Q: What does r²SCAN + SOC give for TlP2 [P21/c]?
A: The r2SCAN+SOC band gap is 0.27 eV.